Computed values

crystal & symmetry & theory & result \\
\hline
ZrSc$_{2}$Se$_{4}$ & C2/m, monoclinic & r2SCAN meta-GGA & cell volume (Z = 2) 327.0 Å³ \\
V3W & Fm-3m & r2SCAN meta-GGA & cell volume 224.2 Å³; number of formula units Z 4 \\